With r²SCAN, we obtain for monoclinic Ni4RuPt3 (C2/m) a modulus of the Ni atomic spin moment with SO coupling of 0.93 μB, a modulus of the Ru atomic spin moment with SO coupling of 1.58 μB, a modulus of the Pt atomic spin moment with SO coupling of 0.35 μB and a total spin magnetic moment with spin-orbit coupling of 6.14 μB per formula unit.

Calculations on Fe6TeO12 (R-3) with HSE yield a calculated VBM–CBM gap of 3.27 eV.

Calculations on orthorhombic PbGaBO4 (Pnma) with HSE yield a calculated smallest direct gap of 4.488 eV.

With r²SCAN, we obtain for the orthorhombic FeIr2 (0 1 3) surface (Immm) a surface formation energy of 2.19 J/m2.

Calculations on the rhombohedral Ni6ZnAl8 (10-10) surface (R-3) (terminated by Ni6ZnAl8 over Ni6ZnAl8) with r²SCAN yield a surface formation energy of 1.83 J/m2.

Calculations on the 119Sn Mössbauer spectrum of Ba3InSn2O9 (P-3m1) with r²SCAN yield a Sn Mössbauer isomer shift with respect to CaSnO3 or SnO2 of 0.05 mm/s, a Sn Mössbauer ΔEQ of -0.03 mm/s, a Vzz at the Sn nucleus of 0.31 ×10²¹ V/m² and an asymmetry parameter η of the Sn EFG tensor of 0.00.

Calculations on the (331) surface of Rb2SnCl6 (Fm-3m) (ending in 2 Cl (out of RbCl3) over RbCl (out of RbCl3) and Sn) with r2SCAN+rVV10 yield a Δz of surface Cl (positive away from the slab center) of -0.04 Å.

With r2SCAN + spin-orbit coupling, we obtain for BaTeSe (Cc) a spin splitting ΔEVB of 9 meV, a VB spin-splitting coefficient α of 0.12 eV Å, a conduction band spin-splitting energy of 12 meV and a spin-splitting coefficient α for conduction electrons of 0.36 eV Å.

Calculations on Fe2P3S (Pm) with r²SCAN yield a shear modulus of elasticity of 141 GPa, a Young's modulus (Y) of 327 GPa, a ν of 0.16, a calculated density of 5.03 g/cm^3, a K of 153 GPa and a universal anisotropy factor AU of 0.85.

Calculations on orthorhombic Cs2NaGaP2 (Ibam) with r²SCAN yield a calculated density of 3.95 g/cm^3, a signed distance to the hull of all other phases (positive above) of -33 meV per atom and an energy of cohesion of 2.61 eV per atom. In the lab, Cs2NaGaP2 (phase not stated) shows a density of 4.01 g/cm³ (orthorhombic, X-ray density).

Calculations on La on Ba's site in Ba3SnTeS4 (Cmcm) (site 4c at 0 0.05 0.25, in the growth that favours it most) with r2SCAN+rVV10 with HSE06 band edges yield a charge-state +1 formation energy (EF at the VB maximum) of -0.57 eV, a charge-state 0 formation energy (EF at the VB maximum) of 1.32 eV and a charge-state -1 formation energy (EF at the VB maximum) of 2.97 eV.

Calculations on tetragonal LaBiCu2O2Se2 (P4mm) with HSE yield a calculated VBM–CBM gap of 1.01 eV.

Calculations on rhombohedral ZnAl2SnO6 (R3) with GGA-PBEsol yield a min. optical phonon freq. at Γ (imag. as negative) of 136.1 1/cm, an average high-frequency dielectric constant of 4.074, a n∞ (orientational average) of 2.018 and an extraordinary minus ordinary refractive index of -0.056.

Calculations on La2Pt2Ag3 (C2/m) with r²SCAN yield a La 5d PDOS at EF (states/eV/La atom) of 0.65, a La 4f PDOS at EF (states/eV/La atom) of 0.071, a Pt 5d PDOS at EF (states/eV/Pt atom) of 0.18 and an Ag 4d PDOS at EF (states/eV/Ag atom) of 0.040.

With r2SCAN+U shifted to the HSE06 gap, we obtain for MnF4 (I41/a) a n∞ of 1.72, an ε∞ of 2.95, a refractive index at 589 nm of 1.76, a zero-frequency electronic birefringence Δn(0) of 0.006, a birefringence Δn at 589 nm of 0.008 and a νd of 27.

Calculations on cubic Ba2LaFeO6 (Fm-3m) with r2SCAN+U yield a net spin moment of 0.00 Bohr magnetons per atom.

With r2SCAN+rVV10, we obtain for cubic Cs2AgLuBr6 (Fm-3m) an electron density-of-states effective mass of 0.28 m0, a conduction band effective density of states Nc at 300 K of 3.8e+18 per cm³, a ΔE to next CB of 0.80 eV, a hole effective mass of 0.86 m0, a density-of-states mass md* for holes of 7.0 m0 and an effective DOS Nv (T = 300 K) of 4.6e+20 per cm³.

Calculations on β-nickel pyrophosphate with r2SCAN+U yield a TN of 9.4 K, a magnetic transition temperature from mean-field theory (MFT) of 17 K, a Weiss temperature θW of -14 K, an energy width of the spin-wave spectrum of 6.8 meV and a highest magnon speed of 2.0 km s⁻¹.

With MACE-MPA-0 (machine-learned potential), we obtain for orthorhombic In5P4Sb (Imm2) (-1.2% biaxial strain in the (100) plane) an average volume per atom of 27.9 Å³/atom.

With r²SCAN, we obtain for tetragonal La8PtGe5 (I-4) a number of electrons in occupied 5d states per La atom of 2.0, a band center ε_5d − EF of occupied La states of -1.89 eV, a number of electrons in occupied 4f states per La atom of 0.2, a band center ε_4f − EF of occupied La states of -1.34 eV, a number of electrons in occupied 5d states per Pt atom of 8.9 and a band center ε_5d − EF of occupied Pt states of -3.53 eV.

Calculations on monoclinic Cd2Sn2SbP3 (C2) with r2SCAN+rVV10 yield a C44 of 36.1 GPa, a C55 of 24.6 GPa, a C66 of 37.5 GPa, a C15 of -10.9 GPa, a C25 of 0.5 GPa and a C35 of 8.5 GPa.

Calculations on monoclinic Tl2Hg3Te4 (C2/c) with SCAN yield a formation energy of -0.22 eV per atom.

With r²SCAN, we obtain for 51R-silicon carbide a cell length a of 3.078 Å, a length of lattice vector c of 128.4 Å, a calculated density of 3.225 g/cm^3, a mean nearest-neighbour (NN) spacing of 1.884 Å, a shortest Si–X distance (X in the first shell) of 1.883 Å and a longest Si–X distance (X = first-shell neighbor) of 1.893 Å. In experiments on SiC (R3m), a = 3.073 Å (51R(1)) and the density is 3.218 g/cm³ (51R, 300 K).

With r2SCAN+rVV10 shifted to the HSE06 gap, we obtain for rhombohedral Cu3TaTe3S (R3m) a calculated offset of the absorption onset above the band gap of 0.77 eV, an E_onset (direct absorption, α = 10/μm) of 2.69 eV, a direct-transition absorption coefficient α(589 nm) of 0.00 per μm and a theoretical maximum power conversion efficiency of a 0.5 μm thick solar cell from direct absorption of 8.7 %.

Calculations on orthorhombic Cr3Ir7 (Amm2) (double counting: fixed, bands: pbesol, kelvin: 600) with PBEsol+DMFT at 600 K with a fixed double counting, paramagnetic yield an Eg (DMFT, paramagnetic) of 0.0 eV, a DFT+DMFT mass enhancement factor of 1.21, a linear specific-heat coefficient γ (DMFT, per f.u.) of 20.3 mJ/(mol K²), a largest long-lived local moment along one axis in paramagnetic DMFT of 0.40 μB and a largest DMFT instantaneous on-site magnetic moment (z component) of 2.15 μB.

Calculations on tetragonal Au5AlBi (P4/mmm) with r²SCAN yield a nearest-neighbour bond length d(Au–Al) of 2.85 Å, an Au–Au nearest-neighbor distance of 2.85 Å and a nearest-neighbour bond length d(Au–Bi) of 3.04 Å.

Calculations on cubic LaMgAl4 (F-43m) with r²SCAN yield a min. optical phonon freq. at Γ (imag. as negative) of 123.0 1/cm.

With r2SCAN+rVV10, we obtain for monoclinic (N2H6)(H2PO4)2 (P21/c) a Vzz at the N nucleus of 8.59 ×10²¹ V/m², an asymmetry parameter η of the N EFG tensor of 0.09, a modulus of the nitrogen nuclear quadrupole coupling e²Qq/h of 4.24 MHz, a maximum nitrogen nuclear quadrupole resonance (NQR) frequency of 3.28 MHz, a Vzz at the P nucleus of 3.23 ×10²¹ V/m² and an asymmetry parameter η of the P EFG tensor of 0.93.

Calculations on orthorhombic Ti3Pt2PdGa2Al (Amm2) with r²SCAN yield a calculated density of 9.590 g/cm^3, a mean nearest-neighbour (NN) spacing of 2.612 Å, a cell length a of 3.116 Å, a b of 12.50 Å, a length of lattice vector c of 7.172 Å and a Ga-site bond length averaged over the 12 nearest neighbours of 2.833 Å.

Calculations on monoclinic CsSrSiO3(OH) (P21) with r2SCANh yield a static dielectric constant κ of 6.9.

Calculations on a tetragonal MoO2(101)/Ta3N5(110) stack with r2SCAN+rVV10 with HSE06 band edges (remark: this method failed a lab check: a barrier's change between two metals on one substrate) yield a Schottky barrier Φn of 0.26 eV and a Schottky barrier Φp of 1.98 eV.

With r2SCAN+rVV10, we obtain for triclinic C10H8ClCuN2S (P-1) a hull distance of 254 meV per atom, an energy of cohesion of 4.99 eV per atom and a calculated density of 1.91 g/cm^3.